With HSE06 + spin-orbit coupling, we obtain for holes in Ca3Al2Ge2 [Immm] a S (900 K, doping 1e+18 cm⁻³) of -3 μV K⁻¹, a S (900 K, doping 1e+19 cm⁻³) of -3 μV K⁻¹ and a S (900 K, doping 1e+21 cm⁻³) of -7 μV K⁻¹.
Calculations on CB electrons in rhodium phosphide RhP3 [No. 204] with r2SCAN + spin-orbit coupling (remark: The undoped crystal's own electrons and holes change the coefficient by 10 μV/K or more up to 10²¹ per cm³ at 300 K, up to 10²¹ at 600 K and up to 10²¹ at 900 K, and the second set's often at heavier doping and lower temperature too. Those values hang on the overlap, and on giving electrons and holes the same relaxation time. r2SCAN can close a real gap. HSE06 gives these bands no gap) yield a S (900 K, doping 1e+18 cm⁻³) of -13 μV K⁻¹, a S (900 K, doping 1e+19 cm⁻³) of -15 μV K⁻¹, a S (900 K, doping 1e+20 cm⁻³) of -34 μV K⁻¹ and a S (900 K, doping 1e+21 cm⁻³) of -101 μV K⁻¹.
Calculations on holes in the valence band of thallium mercury tin telluride Tl2HgSnTe4 [No. 121] with HSE06 + spin-orbit coupling yield a S (900 K, doping 1e+18 cm⁻³) of -140 μV K⁻¹, a S (900 K, doping 1e+19 cm⁻³) of 140 μV K⁻¹, a S (900 K, doping 1e+20 cm⁻³) of 166 μV K⁻¹ and a S (900 K, doping 1e+21 cm⁻³) of 81 μV K⁻¹.
With r2SCAN + spin-orbit coupling, we obtain for holes in the valence band of lanthanum vanadium oxide LaVO4 [No. 125] a S (900 K, doping 1e+18 cm⁻³) of 872 μV K⁻¹, a S (900 K, doping 1e+19 cm⁻³) of 674 μV K⁻¹, a S (900 K, doping 1e+20 cm⁻³) of 476 μV K⁻¹ and a S (900 K, doping 1e+21 cm⁻³) of 277 μV K⁻¹.
Calculations on holes in MgZn4Te5 [P3m1] with r2SCAN + spin-orbit coupling yield a S (900 K, doping 1e+18 cm⁻³) of 593 μV K⁻¹, a S (900 K, doping 1e+19 cm⁻³) of 397 μV K⁻¹, a S (900 K, doping 1e+20 cm⁻³) of 218 μV K⁻¹ and a S (900 K, doping 1e+21 cm⁻³) of 82 μV K⁻¹.
Calculations on holes in the valence band of Bi3(TeO6)(BO3) [No. 173] with r2SCAN + spin-orbit coupling yield a S (900 K, doping 1e+18 cm⁻³) of 773 μV K⁻¹, a S (900 K, doping 1e+19 cm⁻³) of 574 μV K⁻¹, a S (900 K, doping 1e+20 cm⁻³) of 378 μV K⁻¹ and a S (900 K, doping 1e+21 cm⁻³) of 192 μV K⁻¹.
Calculations on holes in the valence band of cadmium zinc sulfide CdZn2S3 [No. 9] with HSE06 + spin-orbit coupling yield a S (900 K, doping 1e+18 cm⁻³) of 734 μV K⁻¹, a S (900 K, doping 1e+19 cm⁻³) of 535 μV K⁻¹, a S (900 K, doping 1e+20 cm⁻³) of 339 μV K⁻¹ and a S (900 K, doping 1e+21 cm⁻³) of 155 μV K⁻¹.
With HSE06 + spin-orbit coupling, we obtain for CB electrons in Ca3Ir(CN)3 [No. 176] a S (900 K, doping 1e+18 cm⁻³) of -602 μV K⁻¹, a S (900 K, doping 1e+19 cm⁻³) of -405 μV K⁻¹, a S (900 K, doping 1e+20 cm⁻³) of -215 μV K⁻¹ and a S (900 K, doping 1e+21 cm⁻³) of -70 μV K⁻¹.
With r2SCAN + spin-orbit coupling, we obtain for CB electrons in Ga2GeSe [No. 122] a S (900 K, doping 1e+18 cm⁻³) of -323 μV K⁻¹, a S (900 K, doping 1e+19 cm⁻³) of -195 μV K⁻¹ and a S (900 K, doping 1e+20 cm⁻³) of -167 μV K⁻¹.
Calculations on CB electrons in rock-salt GaN with HSE06 + spin-orbit coupling yield a S (900 K, doping 1e+18 cm⁻³) of -556 μV K⁻¹, a S (900 K, doping 1e+19 cm⁻³) of -359 μV K⁻¹ and a S (900 K, doping 1e+20 cm⁻³) of -173 μV K⁻¹.
Calculations on CB electrons in MgP2O6 [No. 15] with r2SCAN + spin-orbit coupling yield a S (900 K, doping 1e+18 cm⁻³) of -551 μV K⁻¹, a S (900 K, doping 1e+19 cm⁻³) of -354 μV K⁻¹ and a S (900 K, doping 1e+20 cm⁻³) of -170 μV K⁻¹.
With r2SCAN + spin-orbit coupling, we obtain for CB electrons in InBF4 [No. 62] a S (900 K, doping 1e+18 cm⁻³) of -676 μV K⁻¹, a S (900 K, doping 1e+19 cm⁻³) of -478 μV K⁻¹, a S (900 K, doping 1e+20 cm⁻³) of -284 μV K⁻¹ and a S (900 K, doping 1e+21 cm⁻³) of -116 μV K⁻¹.
Calculations on holes in the valence band of Sr2Ge3O8 [No. 12] with HSE06 + spin-orbit coupling yield a S (900 K, doping 1e+18 cm⁻³) of 838 μV K⁻¹, a S (900 K, doping 1e+19 cm⁻³) of 639 μV K⁻¹, a S (900 K, doping 1e+20 cm⁻³) of 441 μV K⁻¹ and a S (900 K, doping 1e+21 cm⁻³) of 242 μV K⁻¹.
Calculations on electrons in BaCaZnP2 [Cmc21] with HSE06 + spin-orbit coupling yield a S (900 K, doping 1e+18 cm⁻³) of -542 μV K⁻¹, a S (900 K, doping 1e+19 cm⁻³) of -348 μV K⁻¹, a S (900 K, doping 1e+20 cm⁻³) of -168 μV K⁻¹ and a S (900 K, doping 1e+21 cm⁻³) of -76 μV K⁻¹.
Calculations on holes in the valence band of sodium phosphide NaP15 [No. 2] with r2SCAN + spin-orbit coupling yield a S (900 K, doping 1e+18 cm⁻³) of 755 μV K⁻¹, a S (900 K, doping 1e+19 cm⁻³) of 563 μV K⁻¹, a S (900 K, doping 1e+20 cm⁻³) of 365 μV K⁻¹ and a S (900 K, doping 1e+21 cm⁻³) of 168 μV K⁻¹.
Calculations on CB electrons in ordered InAs0.75P0.25 [No. 215] with HSE06 + spin-orbit coupling yield a S (900 K, doping 1e+18 cm⁻³) of -240 μV K⁻¹ and a S (900 K, doping 1e+19 cm⁻³) of -108 μV K⁻¹.
With r2SCAN + spin-orbit coupling, we obtain for electrons in wurtzite AlP [P63mc] a S (900 K, doping 1e+18 cm⁻³) of -704 μV K⁻¹, a S (900 K, doping 1e+19 cm⁻³) of -506 μV K⁻¹, a S (900 K, doping 1e+20 cm⁻³) of -313 μV K⁻¹ and a S (900 K, doping 1e+21 cm⁻³) of -145 μV K⁻¹.
Calculations on CB electrons in calcium zinc nitride Ca2ZnN2 [No. 139] with r2SCAN + spin-orbit coupling (remark: The undoped crystal's own electrons and holes change the coefficient by 10 μV/K or more up to 10¹⁹ per cm³ at 900 K, and the second set's often at heavier doping and lower temperature too. Those values hang on the gap, and on giving electrons and holes the same relaxation time. r2SCAN usually makes a gap too narrow. HSE06 gives these bands a gap of 1.63 eV) yield a S (900 K, doping 1e+18 cm⁻³) of -292 μV K⁻¹, a S (900 K, doping 1e+19 cm⁻³) of -547 μV K⁻¹, a S (900 K, doping 1e+20 cm⁻³) of -365 μV K⁻¹ and a S (900 K, doping 1e+21 cm⁻³) of -170 μV K⁻¹.
With r2SCAN + spin-orbit coupling, we obtain for holes in the valence band of Tb-Cu-In compound TbCu4In [No. 216] (remark: The undoped crystal's own electrons and holes change the coefficient by 10 μV/K or more up to 10²⁰ per cm³ at 300 K, up to 10²¹ at 600 K and up to 10²¹ at 900 K, and the second set's often at heavier doping and lower temperature too. Those values hang on the overlap, and on giving electrons and holes the same relaxation time. r2SCAN can close a real gap. In the DFT code and without spin-orbit coupling, HSE06 gives these bands no gap) a S (900 K, doping 1e+18 cm⁻³) of 4 μV K⁻¹, a S (900 K, doping 1e+19 cm⁻³) of 7 μV K⁻¹, a S (900 K, doping 1e+20 cm⁻³) of 35 μV K⁻¹ and a S (900 K, doping 1e+21 cm⁻³) of 134 μV K⁻¹.
With r2SCAN + spin-orbit coupling, we obtain for holes in the valence band of cubic ZnO2 a S (900 K, doping 1e+18 cm⁻³) of 788 μV K⁻¹, a S (900 K, doping 1e+19 cm⁻³) of 590 μV K⁻¹, a S (900 K, doping 1e+20 cm⁻³) of 394 μV K⁻¹ and a S (900 K, doping 1e+21 cm⁻³) of 209 μV K⁻¹.
With HSE06 + spin-orbit coupling, we obtain for holes in the valence band of barium calcium magnesium phosphide BaCaMgP2 [No. 36] a S (900 K, doping 1e+18 cm⁻³) of 617 μV K⁻¹, a S (900 K, doping 1e+19 cm⁻³) of 420 μV K⁻¹, a S (900 K, doping 1e+20 cm⁻³) of 234 μV K⁻¹ and a S (900 K, doping 1e+21 cm⁻³) of 96 μV K⁻¹.
With r2SCAN + spin-orbit coupling, we obtain for holes in the valence band of Ba2Ca2P2Se [No. 139] (remark: The undoped crystal's own electrons and holes change the coefficient by 10 μV/K or more up to 10¹⁸ per cm³ at 600 K and up to 10¹⁹ at 900 K, and the second set's often at heavier doping and lower temperature too. Those values, of which some even have their sign reversed, hang on the gap, and on giving electrons and holes the same relaxation time. r2SCAN usually makes a gap too narrow. HSE06 gives these bands a gap of 1.00 eV) a S (900 K, doping 1e+18 cm⁻³) of -50 μV K⁻¹, a S (900 K, doping 1e+19 cm⁻³) of 397 μV K⁻¹, a S (900 K, doping 1e+20 cm⁻³) of 280 μV K⁻¹ and a S (900 K, doping 1e+21 cm⁻³) of 114 μV K⁻¹.
With HSE06 + spin-orbit coupling, we obtain for CB electrons in Mg2CdTeSe2 [No. 36] a S (900 K, doping 1e+18 cm⁻³) of -420 μV K⁻¹, a S (900 K, doping 1e+19 cm⁻³) of -229 μV K⁻¹ and a S (900 K, doping 1e+20 cm⁻³) of -81 μV K⁻¹.
With HSE06 + spin-orbit coupling, we obtain for CB electrons in IrSbP [No. 14] a S (900 K, doping 1e+18 cm⁻³) of -773 μV K⁻¹, a S (900 K, doping 1e+19 cm⁻³) of -588 μV K⁻¹, a S (900 K, doping 1e+20 cm⁻³) of -391 μV K⁻¹ and a S (900 K, doping 1e+21 cm⁻³) of -200 μV K⁻¹.
With r2SCAN + spin-orbit coupling, we obtain for holes in the valence band of ordered Cd0.5Zn0.5Te0.5Se0.5 [No. 24] (remark: The undoped crystal's own electrons and holes change the coefficient by 10 μV/K or more up to 10¹⁸ per cm³ at 900 K, and the second set's often at heavier doping and lower temperature too. Those values hang on the gap, and on giving electrons and holes the same relaxation time. r2SCAN usually makes a gap too narrow. HSE06 gives these bands a gap of 1.41 eV) a S (900 K, doping 1e+18 cm⁻³) of 628 μV K⁻¹, a S (900 K, doping 1e+19 cm⁻³) of 442 μV K⁻¹, a S (900 K, doping 1e+20 cm⁻³) of 255 μV K⁻¹ and a S (900 K, doping 1e+21 cm⁻³) of 110 μV K⁻¹.
Calculations on holes in YSc3(BO3)4 [R32] with HSE06 + spin-orbit coupling yield a S (900 K, doping 1e+18 cm⁻³) of 811 μV K⁻¹, a S (900 K, doping 1e+19 cm⁻³) of 613 μV K⁻¹, a S (900 K, doping 1e+20 cm⁻³) of 415 μV K⁻¹ and a S (900 K, doping 1e+21 cm⁻³) of 220 μV K⁻¹.
With HSE06 + spin-orbit coupling, we obtain for CB electrons in Ag3SeO3F3 [No. 146] a S (900 K, doping 1e+18 cm⁻³) of -469 μV K⁻¹, a S (900 K, doping 1e+19 cm⁻³) of -326 μV K⁻¹ and a S (900 K, doping 1e+20 cm⁻³) of -151 μV K⁻¹.
Calculations on CB electrons in lithium magnesium bromide Li2MgBr4 [No. 65] with r2SCAN + spin-orbit coupling yield a S (900 K, doping 1e+18 cm⁻³) of -497 μV K⁻¹, a S (900 K, doping 1e+19 cm⁻³) of -301 μV K⁻¹ and a S (900 K, doping 1e+20 cm⁻³) of -130 μV K⁻¹.
With r2SCAN + spin-orbit coupling, we obtain for holes in the valence band of yttrium indium sulfide YInS2 [No. 160] a S (900 K, doping 1e+18 cm⁻³) of 514 μV K⁻¹, a S (900 K, doping 1e+19 cm⁻³) of 324 μV K⁻¹ and a S (900 K, doping 1e+20 cm⁻³) of 147 μV K⁻¹.
With r2SCAN + spin-orbit coupling, we obtain for holes in the valence band of SC16 GaAs (remark: The undoped crystal's own electrons and holes change the coefficient by 10 μV/K or more up to 10¹⁹ per cm³ at 300 K, up to 10¹⁹ at 600 K and up to 10²⁰ at 900 K, and the second set's often at heavier doping and lower temperature too. Those values, of which some even have their sign reversed, hang on the gap, and on giving electrons and holes the same relaxation time. r2SCAN can close a real gap) a S (900 K, doping 1e+18 cm⁻³) of -94 μV K⁻¹, a S (900 K, doping 1e+19 cm⁻³) of -40 μV K⁻¹, a S (900 K, doping 1e+20 cm⁻³) of 178 μV K⁻¹ and a S (900 K, doping 1e+21 cm⁻³) of 87 μV K⁻¹.
With r2SCAN + spin-orbit coupling, we obtain for CB electrons in tin sulfide Sn3S4 [No. 166] (remark: The undoped crystal's own electrons and holes change the coefficient by 10 μV/K or more up to 10²¹ per cm³ at 300 K, up to 10²¹ at 600 K and up to 10²¹ at 900 K, and the second set's often at heavier doping and lower temperature too. Those values, of which some even have their sign reversed, hang on the overlap, and on giving electrons and holes the same relaxation time. r2SCAN can close a real gap. HSE06 gives these bands no gap) a S (900 K, doping 1e+18 cm⁻³) of 12 μV K⁻¹, a S (900 K, doping 1e+19 cm⁻³) of 12 μV K⁻¹, a S (900 K, doping 1e+20 cm⁻³) of 11 μV K⁻¹ and a S (900 K, doping 1e+21 cm⁻³) of 1 μV K⁻¹.
Calculations on holes in the valence band of γ-B with r2SCAN + spin-orbit coupling yield a S (900 K, doping 1e+18 cm⁻³) of 734 μV K⁻¹, a S (900 K, doping 1e+19 cm⁻³) of 536 μV K⁻¹, a S (900 K, doping 1e+20 cm⁻³) of 341 μV K⁻¹ and a S (900 K, doping 1e+21 cm⁻³) of 170 μV K⁻¹.